[PET-MAD-S 1.6 (machine-learned potential)] indium aluminum gallium arsenide (In8AlGaAs10) (Pm): volume of the unit cell = 545.7 Å³, number of formula units Z = 1, volume per atom = 27.29 Å³
[DFT-r2SCAN] cubic RbClO4: volume of the unit cell = 441.4 Å³, number of atoms in the cell = 24
[r2SCAN+rVV10] scandium sulfide (Sc2S5) (Imm2): volume of the unit cell (Z = 2) = 276.9 Å³
[r2SCAN+rVV10] tin iridium sulfide (Sn3IrS8) (R-3m): volume of the unit cell (hexagonal axes) = 780.5 Å³, number of atoms in the cell = 36, volume per atom = 21.68 Å³
[DFT-PBEsol] NaCs2SbCl6 double perovskite: volume of the unit cell = 1222 Å³, number of formula units Z = 4, volume per atom = 30.56 Å³
[EAM (force field)] Fe7Ni intermetallic (P2/m): volume of the unit cell = 93.69 Å³, number of atoms in the cell = 8
[r2SCAN+rVV10] copper mercury gallium telluride (CuHg2GaTe4) (I-4): volume of the unit cell (16 atoms) = 488.3 Å³
[HSE12+SOC] yttrium silicide (YSi2) (C2/m): volume of the unit cell (Z = 4) = 259.8 Å³
[DFT (LDA)] Al2YCNO (R-3m): volume of the unit cell (hexagonal axes, 36 atoms) = 428.4 Å³
[DFT-r2SCAN] Zr2Rh3Pd3 intermetallic (Pmmm): volume of the unit cell = 124.6 Å³, number of atoms in the cell = 8
[PBEsol+D3] SbInO3 (Pnma): volume of the unit cell (20 atoms) = 266.9 Å³
[r2SCAN+rVV10] ReBrCl3 (C2/m): volume of the unit cell = 473.6 Å³, number of atoms in the cell = 20